| compound | space group | case | method | result |
|---|---|---|---|---|
| Al1 La1 Rh1 | P-62m, No. 189 | - | DFT (r2SCAN) | V/N 21 Å3/atom |
| ordered Ba0.25Sr0.75O | Cmmm, No. 65 | H_{i}, in the growth regime where the defect forms most readily | r²SCAN with HSE06 band edges | E_form at the VBM (q = +1) -1.34 eV; E_form at the VBM (q = -1) 4.82 eV |
| Gd5Ru2O12 | C2/m | - | hybrid DFT (HSE06) | theoretical E_g (direct) 2.11 eV |
| Ba3 In4 Pd4 | I-43m, No. 217 | - | DFT (r2SCAN) | plasma energy 2.72 eV; r.m.s. Fermi speed 4.02 ×10⁵ m/s; resistivity–mean free path product (ρλ) 28.8 ×10⁻¹⁶ Ω m² |
| Cu1 Gd1 O2 | R-3m, No. 166 | - | DFT (r2SCAN) | Curie–Weiss temperature -24 K |
| Se2 Te1 | R-3m, No. 166 | - | HSE06 + SOC | intrinsic Seebeck coefficient along the a axis at 300 K -312 μV K⁻¹; intrinsic Seebeck coefficient along the a axis at 600 K -106 μV K⁻¹; intrinsic Seebeck coefficient along the a axis at 900 K -56 μV K⁻¹; S_c (undoped, 600 K) -5 μV K⁻¹; S_c (undoped, 900 K) 58 μV K⁻¹ |
| Br5 Fr2 Na3 | C2/m, No. 12 | - | r²SCAN+rVV10 | mean Bader basin volume V_Bader of Fr 43.4 Å3; mean Bader basin volume V_Bader of Na 10.3 Å3; mean Bader basin volume V_Bader of Br 45.7 Å3 |
| (0001) Ge1 Si1 Te3 surface | P-31m, No. 162 | 3 Te termination above Si | r²SCAN+rVV10 | change in distance of the outermost Te atoms from the slab midplane on relaxation -0.01 Å |